Computed values

[r2SCAN+rVV10] CsMnPaSe₃ (cesium manganese protactinium selenide) (space group Cmcm): calculated Eg (insulating spin channel) = 2.11 eV
[hybrid DFT (HSE06)] amorphous Al₂SiO₅, native O interstitial, site-to-site average (remark: this method failed its lab check; a learned potential made the glass; HSE06 spreads holes too much in silica): trap level Et − Ev (0/+) = 1.08 eV, donor ionization energy (0/+) = 4.65 eV, acceptor ionization energy (-/0) = 2.44 eV, trap depth Ec − Et (-/0) = 3.30 eV, trap level Et − Ev (2-/-) = 1.97 eV, trap depth Ec − Et (2-/-) = 3.77 eV
[r2SCAN with HSE06 band edges] Ba2TiO4 (space group P21/c), interstitial O, in the growth that favours it most (remark: further charges may be stable): charge-state +1 formation energy (EF at the VB maximum) = 0.70 eV, charge-state 0 formation energy (EF at the VB maximum) = 1.50 eV, charge-state -1 formation energy (EF at the VB maximum) = 4.07 eV, charge-state -2 formation energy (EF at the VB maximum) = 6.48 eV
[DFT (r2SCAN)] LiCeSi₂ (lithium cerium silicide) (space group Pnma): cerium 5d density of states at the Fermi energy per eV per cerium atom = 0.56, cerium 4f density of states at the Fermi energy per eV per cerium atom = 0.68, silicon 3p density of states at the Fermi energy per eV per silicon atom = 0.16
[r2SCAN+rVV10 with HSE06 band edges] AgCuInGaTe₄ (space group I-4), Si substituting for Ga, at the defect's most favorable μ limit: charge-state +1 formation energy (EF at the VB maximum) = 0.04 eV, charge-state 0 formation energy (EF at the VB maximum) = 1.14 eV, charge-state -1 formation energy (EF at the VB maximum) = 2.28 eV
[DFT (r2SCAN)] intermetallic La₃Mg₇Cu₄ (space group C2/m): ΔHf = -0.1 eV per atom
[DFT (r2SCAN)] PdSi₂ (palladium silicide) (space group Pnnm): mass density = 5.678 g/cm³, mean nearest-neighbor separation = 2.398 angstrom, lattice parameter along the a axis = 5.757 angstrom, cell parameter along the b axis = 5.963 angstrom, cell parameter along the c axis = 2.770 angstrom, d_min(Pd–any atom) = 2.471 angstrom
[DFT (r2SCAN)] intermetallic Hf₄Fe₃Zn (space group P4/mmm): minimum Hf–Fe interatomic distance = 2.69 angstrom, minimum Hf–Zn interatomic distance = 2.85 angstrom
[DFT (r2SCAN)] CaAl₂Sb₂O₇ (space group R32): modulus of rigidity (G) = 29 GPa, modulus of elasticity = 77 GPa
[HSE06 + SOC] Y₃ScO₆ (yttrium scandium oxide) (space group Cmc2₁), conduction electrons: thermoelectric power at room temperature and a carrier density of 1e+18 cm⁻³ = -675 uV/K, thermoelectric power at room temperature and a carrier density of 1e+19 cm⁻³ = -477 uV/K, thermoelectric power at room temperature and a carrier density of 1e+20 cm⁻³ = -280 uV/K, thermoelectric power at room temperature and a carrier density of 1e+21 cm⁻³ = -96 uV/K
[r2SCAN+U] Ni₀.₈₇₅Mg₀.₁₂₅O (space group Fm-3m), substitutionally disordered alloy: mean absolute spin magnetic moment within Ni atomic spheres = 1.66 Bohr magnetons
[r2SCAN+rVV10] C₂H₈I₆N₄S₂ (space group C2/c): carbon electric field gradient (Vzz) = 2.89 ×10²¹ V/m², ηQ(C) = 0.17, sulfur electric field gradient (Vzz) = -20.4 ×10²¹ V/m², ηQ(S) = 0.77, unsigned quadrupole coupling constant (QCC) of S = 34.3 MHz, S NQR frequency ν_NQR (highest line) = 18.7 MHz
[r2SCAN+rVV10 with HSE06 band edges] MnAl(001) (P4/mmm)/CaS(100) (Fm-3m) (remark: this method failed a lab check: a barrier's change between two metals on one substrate): barrier height ΦBn = 0.245 eV, barrier height ΦBp = 3.15 eV
[DFT (r2SCAN)] intermetallic FeRhIr (space group P3m1): electronic density of states at the Fermi level N(EF) = 1.16 per eV per atom
[DFT (r2SCAN)] TiVIn2 (space group P4/mmm): elastic stiffness C11 = 176 GPa, elastic stiffness C12 = 34.9 GPa, elastic stiffness C13 = 63.8 GPa, elastic stiffness C33 = 151 GPa, elastic stiffness C44 = 81.9 GPa, elastic stiffness C66 = 18.6 GPa
[DFT-PBEsol] intermetallic WIr₂Ni (space group P4/mmm): Debye temperature derived from elastic moduli = 389.8 K